Calculated properties

r²SCAN run on Y2Pt3AgGe4 (yttrium platinum silver germanide) in #115 finished: N_4d(E_F) of Y in states/(eV·Y atom) = 0.61, N_5d(E_F) of Pt in states/(eV·Pt atom) = 0.30, N_4d(E_F) of Ag in states/(eV·Ag atom) = 0.093, N_4s(E_F) of Ge in states/(eV·Ge atom) = 0.097, N_4p(E_F) of Ge in states/(eV·Ge atom) = 0.33
PET-MAD-S 1.6 (machine-learned potential) run on CaInAlS4 in Cmcm finished: softest optical mode frequency at q = 0 (negative if unstable) = 36.56 cm⁻¹, mean phonon thermal conductivity κ_ph at a temperature of 300 K = 4.610 W/m-K, average κ_L at 300 K (isotopically pure) = 4.630 W/m-K
r²SCAN run on Mg-Ir-Zn-Sn compound MgIr4Zn2Sn in #123 finished: average net Bader charge per Mg atom = 1.63 e, average net Bader charge per Ir atom = -0.98 e, average net Bader charge per Zn atom = 0.60 e, average net Bader charge per Sn atom = 1.08 e
r²SCAN run on Pb3HgTe4 (lead mercury telluride) in #1 finished: formation energy per atom = -0.4 eV per atom
r2SCAN+rVV10 with HSE06 band edges run on K3Ag3As2 (potassium silver arsenide) in #166, native silver interstitial (Ag_i) finished: donor level (+/0) above E_v = 1.58 eV, donor level (+/0) below E_c = 0.06 eV
HSE run on Sc6AlN7 (scandium aluminum nitride) in #12, (001) surface plane, 13.8 Å film finished: surface electron affinity = 2.7 eV
r²SCAN run on La-Co-Ga compound LaCo2Ga2 in #139 finished: Re(ε) at 633 nm = -8.1, Im(ε) at 633 nm = 19
r2SCAN shifted to the HSE06 gap run on BaCdPuO5 (barium cadmium plutonium oxide) in #15 finished: refractive index n (λ → ∞) = 2.07, high-frequency relative permittivity = 4.28, 589 nm refractive index = 2.22, optical anisotropy Δn in the long-wavelength limit = 0.108, birefringence at a wavelength of 589 nm = 0.310, absorption threshold for vertical transitions at α = 1 μm⁻¹ = 2.55 eV
r2SCAN+U run on V2O3 (vanadium oxide) in #45 finished: average net Bader charge per V atom = 1.95 e, average net Bader charge per O atom = -1.30 e
GGA-PBEsol run on ordered Al0.25In0.75P0.5Sb0.5 in #8 finished: bulk modulus B = 56 GPa
GGA-PBEsol run on AuGe (gold germanide) in #194 finished: basal-plane ρλ = 9.518 10⁻¹⁶ Ω m², c-axis resistivity scaling figure of merit (ρ_0λ) = 10.79 10⁻¹⁶ Ω m²
HSE run on YAgSe2 in P212121, interstitial Ag finished: donor level (+/0) above E_v = 2.01 eV, donor level (+/0) below E_c = 0.05 eV
r2SCAN + spin-orbit coupling run on Ag2InGaS4 in I-4 (remark: The undoped crystal's own electrons and holes change the coefficient by 10 μV/K or more up to 10¹⁸ per cm³ at 900 K, and the second set's often at heavier doping and lower temperature too. Those values hang on the gap, and on giving electrons and holes the same relaxation time. r2SCAN usually makes a gap too narrow. HSE06 gives these bands a gap of 1.83 eV) finished: undoped Seebeck coefficient at 600 K = -752 μV/K, undoped Seebeck coefficient at 900 K = -512 μV/K
r2SCAN + spin-orbit coupling run on ordered CuIn0.5Al0.5Se1.5S0.5 in #1, mobile electrons (remark: The undoped crystal's own electrons and holes change the coefficient by 10 μV/K or more up to 10¹⁸ per cm³ at 900 K, and the second set's often at heavier doping and lower temperature too. Those values hang on the gap, and on giving electrons and holes the same relaxation time. r2SCAN usually makes a gap too narrow. HSE06 gives these bands a gap of 1.55 eV) finished: peak thermoelectric power factor per relaxation time at 900 K for a thermopower magnitude of 100 μV/K or more = 7.0 ×10¹⁰ W/(m K² s)
HSE run on orthorhombic perovskite LaTmO3, zirconium substituting for thulium (ZrTm) (remark: 4f levels left out) finished: donor level (+/0) above E_v = 5.40 eV, donor level (+/0) below E_c = 1.05 eV, transition level (0/2-) above E_v = 5.55 eV, transition level (0/2-) below E_c = 0.90 eV, triple acceptor level (2-/3-) above E_v = 5.79 eV, triple acceptor level (2-/3-) below E_c = 0.65 eV
HISS+SOC run on In2Al5As7 (indium aluminum arsenide) in #119 finished: calculated VBM–CBM gap = 2.1 eV
GGA-PBEsol run on W-Mo-Ru-Ni compound WMoRuNi in #25, -0.8% uniaxial strain along [010] finished: atomic volume = 14 Å³ per atom
GGA-PBEsol run on Ir-Sn compound Ir5Sn7 in #107, indium substituting for tin (InSn) (site 1 of 3), 1 in 21 finished: energy of substitution = 0.4 eV
r²SCAN run on Cs2Na3TlO4 in P21/c finished: bulk modulus B = 40 GPa
GGA-PBEsol run on weberite-type La3TaO7 in #63, +0.5% uniaxial strain along [100] finished: softest optical mode frequency at q = 0 (negative if unstable) = -30.70 cm⁻¹, mean clamped-ion dielectric constant = 4.920, long-wavelength index of refraction (isotropic average) = 2.218
r²SCAN run on LaNiBC in #129 finished: N_5d(E_F) of La in states/(eV·La atom) = 0.29, N_4f(E_F) of La in states/(eV·La atom) = 0.025, N_3d(E_F) of Ni in states/(eV·Ni atom) = 0.37, N_2p(E_F) of B in states/(eV·B atom) = 0.096, N_2p(E_F) of C in states/(eV·C atom) = 0.10
r²SCAN run on ordered Mg0.5Zn0.5S in #166 finished: atomic volume = 23 Å³ per atom
vdW-DF-cx run on Au-Ag-Cd compound Au4Ag2Cd3 in #12 finished: formation energy per atom = -0.1 eV per atom
r²SCAN run on Mg5ZnGa in P4/mmm finished: wavelength at the reflectance minimum = 520 nm, reflectivity at the bottom of the spectral dip = 77 %